{"formula": "ZrTa₂Fe₃ (110)", "sg": "P4/mmm", "case": "8.6 Å thin film", "xc": "PBEsol+DMFT", "largest long-lived d-shell local moment in the paramagnetic state [μ_B]": 0.578, "largest unscreened (instantaneous) d-shell local moment [μ_B]": 1.879, "quasiparticle mass enhancement factor m*/m_b": 1.631}
{"formula": "Mg₃MoN₄", "sg": "Pmn2₁", "case": "-0.75% isotropic strain within the (010) plane", "xc": "PBEsol+DMFT", "largest long-lived d-shell local moment in the paramagnetic state [μ_B]": 0.000, "largest unscreened (instantaneous) d-shell local moment [μ_B]": 1.649}
{"formula": "RhCo₅", "sg": "P6̄2m", "xc": "PBEsol+DMFT", "largest long-lived d-shell local moment in the paramagnetic state [μ_B]": 0.730, "largest unscreened (instantaneous) d-shell local moment [μ_B]": 1.624, "quasiparticle mass enhancement factor m*/m_b": 2.007}
{"formula": "VFe₂PdPt₅", "sg": "Fmm2", "xc": "PBEsol+DMFT", "largest long-lived d-shell local moment in the paramagnetic state [μ_B]": 2.423, "largest unscreened (instantaneous) d-shell local moment [μ_B]": 2.719}
{"formula": "Y₅Ti₃N₈", "sg": "R3̄m", "case": "[11̄00] axis strained uniaxially by -0.8%", "xc": "PBEsol+DMFT", "largest long-lived d-shell local moment in the paramagnetic state [μ_B]": 0.083, "largest unscreened (instantaneous) d-shell local moment [μ_B]": 1.362, "quasiparticle mass enhancement factor m*/m_b": 1.121}
{"formula": "TiFe4Ir", "sg": "F-43m", "case": "+2.4% uniaxial strain along [001]", "xc": "PBEsol+DMFT", "largest long-lived d-shell local moment in the paramagnetic state [μ_B]": 1.145, "largest unscreened (instantaneous) d-shell local moment [μ_B]": 2.067, "quasiparticle mass enhancement factor m*/m_b": 2.595}
{"formula": "Au₄CoGa", "sg": "Cmmm", "xc": "PBEsol+DMFT", "largest long-lived d-shell local moment in the paramagnetic state [μ_B]": 1.625, "largest unscreened (instantaneous) d-shell local moment [μ_B]": 1.851, "quasiparticle mass enhancement factor m*/m_b": 5.469}
{"formula": "CoNi3Cu8", "sg": "P-3m1", "xc": "PBEsol+DMFT", "largest long-lived d-shell local moment in the paramagnetic state [μ_B]": 1.209, "largest unscreened (instantaneous) d-shell local moment [μ_B]": 1.697, "quasiparticle mass enhancement factor m*/m_b": 2.561}
{"formula": "CaMnF₆", "sg": "R3̄", "case": "[0001] axis strained uniaxially by -4.5%", "xc": "PBEsol+DMFT", "largest long-lived d-shell local moment in the paramagnetic state [μ_B]": 2.940, "largest unscreened (instantaneous) d-shell local moment [μ_B]": 3.090}
{"formula": "delafossite PdCoO₂", "sg": "R3̄m", "xc": "PBEsol+DMFT", "largest long-lived d-shell local moment in the paramagnetic state [μ_B]": 0.088, "largest unscreened (instantaneous) d-shell local moment [μ_B]": 1.029, "quasiparticle mass enhancement factor m*/m_b": 1.235}
{"formula": "Y₂FeCo₃", "sg": "R3̄m", "xc": "PBEsol+DMFT", "largest long-lived d-shell local moment in the paramagnetic state [μ_B]": 1.639, "largest unscreened (instantaneous) d-shell local moment [μ_B]": 2.263}
{"formula": "half-Heusler ErNiSb", "case": "-1% isotropic strain within the (110) plane", "xc": "PBEsol+DMFT", "largest long-lived d-shell local moment in the paramagnetic state [μ_B]": 0.000, "largest unscreened (instantaneous) d-shell local moment [μ_B]": 0.953}